Crystal  Symmetry  System  Method  Remark  Result
CoPbO6At  P312  neutral hydrogen interstitial (H(i)), 27-atom host supercell  TASK  doubtful: the moment doesn't fit the electron count, so bands are partly filled on this k-mesh  total spin magnetic moment of the cell 12.48 Bohr magnetons; max. atomic spin moment m_s 3.082 Bohr magnetons
Na6OTe2  P-3m1  neutral Cu interstitial, 27-atom cell  AK13  -  total spin magnetic moment of the cell 1 Bohr magnetons; max. atomic spin moment m_s 0.279 Bohr magnetons
CsAsH  C2/m  Si substituting for As, 1 in 12  r²SCAN+D3(BJ)-ATM  -  total spin magnetic moment of the cell 1 Bohr magnetons; max. atomic spin moment m_s 0.061 Bohr magnetons
InAl3P4  R3m  indium-site titanium (TiIn), 1-in-4 replacement  TM  -  total spin magnetic moment of the cell 1 Bohr magnetons; max. atomic spin moment m_s 0.721 Bohr magnetons
BaSrSi  F-43m  neutral barium vacancy (VBa), 24-atom host supercell  r²SCAN+D4  doubtful: the moment doesn't fit the electron count, so bands are partly filled on this k-mesh  total spin magnetic moment of the cell 0.667 Bohr magnetons; max. atomic spin moment m_s 0.067 Bohr magnetons
CsGdS2  P63/mmc  neutral Gd vacancy, 32-atom cell  B3PW91  doubtful: the run may have ended in a false, metastable or unconverged electronic or spin state  total spin magnetic moment of the cell 46 Bohr magnetons
YbAl3B4O12  R32  neutral boron vacancy (VB) (site 2 of 2), 40-atom host supercell  TASK  4f levels left out; 4f moments left out  total spin magnetic moment of the cell 3 Bohr magnetons; max. atomic spin moment m_s 0.852 Bohr magnetons
Hf4O  R-3  neutral Hf vacancy (14-fold site), 30-atom cell  BEEF-vdW  doubtful: the moment doesn't fit the electron count, so bands are partly filled on this k-mesh  total spin magnetic moment of the cell 0.592 Bohr magnetons; max. atomic spin moment m_s 0.098 Bohr magnetons
Na2InBiI6  R3  bismuth-site hafnium (HfBi), 1-in-4 replacement  PBEsol  -  total spin magnetic moment of the cell 1 Bohr magnetons; max. atomic spin moment m_s 0.393 Bohr magnetons
Hf2Sn2S5Se3  P3m1  neutral sulfur vacancy (VS) (site 5 of 5), 48-atom host supercell  LDA  doubtful: the moment doesn't fit the electron count, so bands are partly filled on this k-mesh  total spin magnetic moment of the cell 1.27 Bohr magnetons; max. atomic spin moment m_s 0.177 Bohr magnetons
Ta2MnSe4  P-1  manganese-site tungsten (WMn), 1-in-4 replacement  HSE06  -  total spin magnetic moment of the cell 4.775 Bohr magnetons; max. atomic spin moment m_s 4.352 Bohr magnetons
Sc3In3Ga2N8  Cm  neutral gallium vacancy (VGa) (5-fold site), 48-atom host supercell  r2SCAN  doubtful: the moment doesn't fit the electron count, so bands are partly filled on this k-mesh  total spin magnetic moment of the cell 2.556 Bohr magnetons; max. atomic spin moment m_s 0.290 Bohr magnetons
calcium metavanadate  C2/m  vanadium-site titanium (Ti(V)), 1-in-6 replacement  PBEsol  -  total spin magnetic moment of the cell 1 Bohr magnetons; max. atomic spin moment m_s 0.380 Bohr magnetons
BaZrO3  I4/mcm  Ca substituting for Zr, 8.33% Ca  PBEsol  doubtful: the moment doesn't fit the electron count, so bands are partly filled on this k-mesh  total spin magnetic moment of the cell 1.838 Bohr magnetons; max. atomic spin moment m_s 0.089 Bohr magnetons
W2CrSe4Te2  P3m1  selenium-site arsenic (AsSe) (site 1 of 4), 1-in-16 replacement  SCAN  doubtful: the moment doesn't fit the electron count, so bands are partly filled on this k-mesh  total spin magnetic moment of the cell 10.62 Bohr magnetons; max. atomic spin moment m_s 3.136 Bohr magnetons
AgNCO  P21/m  nitrogen-site germanium (GeN), 1-in-8 replacement  r2SCAN  -  total spin magnetic moment of the cell 1 Bohr magnetons; max. atomic spin moment m_s 0.081 Bohr magnetons